Calculated properties

Boltzmann equation in r²SCAN gives Mg2Sn2As3P (C2) a relative coherence contribution to the lattice thermal conductivity at 300 K (r2SCAN) of 0.50 %, a lattice thermal conductivity anisotropy ratio κ_max/κ_min at 300 K (BTE, r2SCAN) of 1.19, a lowest principal lattice thermal conductivity at 300 K from the phonon Boltzmann equation with r2SCAN force constants of 11.81 W/m·K, a mean phonon Γ/ω (r2SCAN, 300 K) of 0.8 % and an orientation-averaged phonon thermal conductivity at 300 K from r²SCAN Boltzmann transport calculations of 12.74 W/m·K.

HSE06 + spin-orbit coupling gives electrons in KAs4O6Br (P6/mmm) a Seebeck coefficient at 300 K and a carrier concentration of 1e+18 cm⁻³ of -594 μV K⁻¹, a Seebeck coefficient at 300 K and a carrier concentration of 1e+19 cm⁻³ of -397 μV K⁻¹, a Seebeck coefficient at 300 K and a carrier concentration of 1e+20 cm⁻³ of -212 μV K⁻¹ and a Seebeck coefficient at 300 K and a carrier concentration of 1e+21 cm⁻³ of -80 μV K⁻¹.